DFT results

According to MACE-MPA-0 (machine-learned potential), hexagonal RuNi5Cu2 in P-6m2 has a volume of the unit cell (Z = 1) of 93.35 Å³.
At the PBEsol level, tetragonal KInCl4 in I-4 shows a unit-cell volume of 390.3 Å³ and a number of atoms in the cell of 12.
According to r2SCAN, rock-salt YbS in Fm-3m has a volume of the unit cell (8 atoms) of 171.7 Å³.
According to r2SCAN, cubic Ti4Co3IrSb4 in P-43m has a volume of the conventional unit cell of 209.0 Å³, a number of atoms in the cell of 12 and a volume per atom of 17.42 Å³.
At the PBEsol level, cubic CaInF6 in Fm-3m shows a unit cell volume of 636.1 Å³, a number of atoms in the cell of 32 and a volume per atom of 19.88 Å³.
According to r²SCAN+U, double perovskite Tl2NiMnO6 has a unit-cell volume (20 atoms) of 219.8 Å³.
At the PBEsol level, orthorhombic Mn2SeTe in C222 shows a cell volume V of 205.1 Å³ and a number of atoms in the cell of 8.
According to PBEsol, monoclinic Na2Li2ScNbN4 in Pm has a unit-cell volume of 117.3 Å³ and a number of atoms in the cell of 10.
At the SevenNet-l3i5 (machine-learned potential) level, trigonal PbAl2TiO6 in P-3m1 shows a unit cell volume (10 atoms) of 116.8 Å³.
At the PBE+D3(BJ) level, monoclinic Sn3S4Se2 in Cm shows a conventional cell volume (Z = 2) of 424.3 Å³ and a volume per atom of 23.57 Å³.
According to r²SCANh, orthorhombic Ba2HgS5 in Pnma has a cell volume V (32 atoms) of 897.9 Å³.
According to r2SCAN, orthorhombic CaAl2Se2S2 in Fddd has a volume of the conventional unit cell (224 atoms) of 5275 Å³.
At the optB86b-vdW level, orthorhombic RhO(OH) in Pmn2_1 shows a volume of the unit cell of 66.16 Å³, a number of atoms in the cell of 8 and a volume per atom of 8.270 Å³.
According to r2SCAN, tetragonal Ti3PdNi2 in P4/mmm has a unit cell volume of 84.09 Å³ and a number of formula units Z of 1.
At the MACE-MPA-0 (machine-learned potential) level, rhombohedral InGaNAs in R3m shows a cell volume (hexagonal axes) of 233.9 Å³, a number of formula units Z of 3 and a volume per atom of 19.49 Å³.
According to PBE, alpha-Li2O has a unit cell volume of 99.20 Å³ and a number of formula units Z of 4.
At the r2SCAN level, hexagonal La5Ge3C in P6_3/mcm shows a volume of the unit cell (Z = 2) of 493.0 Å³ and a volume per atom of 27.39 Å³.
According to PBEsol, CoNi2 in P-3m1 has a conventional cell volume of 31.35 Å³ and a number of atoms in the cell of 3.
At the EAM (force field) level, Co2PdPtFe8 in C2/m shows a unit cell volume of 282.1 Å³, a number of formula units Z of 2 and a volume per atom of 11.76 Å³.
At the LDA level, cubic CrCo3 in Pm-3m shows a unit cell volume (4 atoms) of 39.35 Å³ and a volume per atom of 9.837 Å³.
According to LDA, Ba2AgSb in Fm-3m has a cell volume of 526.2 Å³ and a number of atoms in the cell of 16.
According to BEEF-vdW, BiTe in Fm-3m has a unit cell volume of 283.6 Å³ and a number of atoms in the cell of 8.
According to r2SCAN, tetragonal La4Ir in I4_1/amd has a unit cell volume (Z = 4) of 705.2 Å³.
At the PET-OMat-S (machine-learned potential) level, TiRuV2O6 in R3 shows a unit cell volume (hexagonal axes, Z = 3) of 320.3 Å³ and a volume per atom of 10.68 Å³.